Within HSE06, ordered AlAs₀.₅P₀.₅ [P4̄m2, tetragonal] is found to have a calculated minimum direct energy gap of 2.12 eV and a calculated band gap including spin-orbit coupling of 1.83 eV.

Within r2SCAN+rVV10, Ag₃Sn(100) [Pmmn]/FeSi₂(110) [Cmce] (remark: this method failed a lab check: work of separation) is found to have an ideal work of separation (W_sep) of 1.95 J m-2.

Within LDA, HfTeSe₄ [P2/m, monoclinic] (remark: doubtful) is found to have a hole effective mass (harmonic mean over directions) of 0.238 m_e.

orthorhombic Cu₃AsS₄ was studied in r2SCAN, where its shear modulus G equals 37 GPa and its Young modulus equals 96 GPa. In experiments on Cu3AsS4 (phase not stated), the shear modulus is 47.5 GPa (298 K, ultrasound) and the Young's modulus is 132 GPa (298 K).

K₂NbO₃F [I4mm, tetragonal] was studied in HSE06+BSE, where its E_B of the lowest-lying direct exciton equals 0.826 eV, its excitation energy of the lowest-lying bright excitonic state equals 3.155 eV and its BSE refractive index at 589 nm equals 2.032.

CaTa₆C₃S₆ [C2/m, monoclinic] was studied in r2SCAN, where its free-carrier plasma frequency equals 3.93 eV, its rms Fermi velocity ⟨v_F²⟩^(1/2) equals 6.65 ×10⁵ m/s, its electrical resistivity times electron MFP equals 22.2 ×10⁻¹⁶ Ω m², its minimum plasma frequency equals 0.50 eV, its maximum plasma frequency equals 4.81 eV and its product of resistivity and electron mean free path along the most favourable axis equals 14.9 ×10⁻¹⁶ Ω m².

Fe on Y's site in YBiO3 [R3c] was studied in r2SCAN with HSE06 band edges (remark: further charges may be stable), where its emission bandwidth at 300 K for hole capture by a center of charge -1 equals 0.70 eV.

Nb2S9 [C2/c] was studied in r2SCAN+D3(BJ), where its volume per atom equals 22.3 A^3/atom.

VNi₄Ga [C2/m, monoclinic] was studied in r2SCAN, where its volume per atom equals 11.3 A^3/atom.

Cr2Th3N6 [I4/mmm] was studied in r2SCAN, where its volume per atom equals 13.2 A^3/atom.

A substitutional thulium impurity at the zinc site (Tm_Zn) in ordered Mg₀.₅Zn₀.₅Se₀.₅S₀.₅ [P3m1, trigonal] was studied in r2SCAN with HSE06 band edges (remark: 4f levels left out), where its (+/0) defect level above the top of the valence band equals 2.81 eV and its (+/0) defect level below the bottom of the conduction band equals 0.04 eV.

Within r2SCAN, Na₅Zr₂F₁₃ [C2/m, monoclinic] is found to have a F_vib including zero-point energy at 50 K of 48 meV/atom, a F_vib including zero-point energy at 100 K of 45 meV/atom, a F_vib including zero-point energy at 200 K of 32 meV/atom, a F_vib including zero-point energy at 298 K of 10 meV/atom, a F_vib including zero-point energy at 600 K of -97 meV/atom and a F_vib including zero-point energy at 1000 K of -297 meV/atom.

Electron carriers in Bi₄GeTe₇ [P3̄m1, trigonal] was studied in HSE06+SOC, where its Seebeck coefficient at 600 K and a carrier concentration of 1e+19 cm⁻³ equals -75 μV K⁻¹ and its Seebeck coefficient at 600 K and a carrier concentration of 1e+20 cm⁻³ equals -96 μV K⁻¹.

A substitutional fluorine impurity at the oxygen site (F_O) in bismuth orthovanadate [Pbcn, orthorhombic] (Wyckoff position 8d at (0.15, 0.31, 0.04)) was studied in r2SCAN with HSE06 band edges, where its zero-phonon line for hole capture in charge state 0 equals 2.55 eV, its relaxation energy E_rel (hole capture, initial charge 0) equals 0.91 eV, its average phonon energy ⟨ħω⟩ for hole trapping at a defect of charge 0 equals 69 meV, its S (Huang–Rhys, lower bound) for h⁺ capture at q = 0 equals 13.2 and its classical barrier ΔE_b for non-radiative hole capture in the 0 charge state equals 0.74 eV.

the InP(110) [F4̄3m]/CdSe(110) [F4̄3m] interface was studied in r2SCAN+rVV10 with HSE06 band edges, where its valence band step from CdSe to InP equals 0.36 eV.

AlAsO4 [Cmmm] was studied in SCAN, where its net spin moment equals 0.00 Bohr magnetons per atom.

Within r2SCAN, Hf₃SnO₈ [P2, monoclinic] (T/K = 300) is found to have a wavenumber below which vibrational modes carry 50% of the heat current of 63 1/cm and a wavenumber below which vibrational modes carry 90% of the heat current of 216 1/cm.

Within HSE06, La₆Co₂Pd [P3̄1m, trigonal] is found to have a density of states N(E) averaged over approximately E_F ± 0.2 eV of 0.722 states/eV per atom.

Pt₃GaB [R32, rhombohedral] was studied in r2SCAN, where its Pt 5d contribution to N(E_F) in states per eV per Pt atom equals 0.18, its Ga 4s contribution to N(E_F) in states per eV per Ga atom equals 0.036, its Ga 4p contribution to N(E_F) in states per eV per Ga atom equals 0.21 and its B 2p contribution to N(E_F) in states per eV per B atom equals 0.22.

Within HSE06, a neutral vacant germanium site (Va_Ge) in BaRh₃Ge₂ [Imma, orthorhombic] (36-atom supercell, elemental reference states) (remark: doubtful: it includes the strain energy of another functional's geometry) is found to have a ΔE_f of 3.33 eV.

Cu(BF4)2 [C2/m] was studied in HSE06, where its calculated bandgap equals 4.94 eV.

Within r2SCAN+rVV10, Ag₂SeO₄(001) [Fddd]/SiC(111)B [F4̄3m] is found to have an ideal work of separation (W_sep) of 4.73 J m-2, a minimum interfacial distance of 1.46 angstrom and an interface dipole potential step ΔV of -0.48 eV.

Within a learned potential, amorphous Sb18Ge15As5Se62 is found to have a specific mass of 4.543 g cm⁻³, a number density n of 31.993 atoms/nm³ and an average coordination number of 2.590.

Ti5Co6Zn [Immm] was studied in r2SCAN, where its spontaneous magnetization equals 0.30 T and its spin polarization of the density of states at the Fermi level equals 89 %.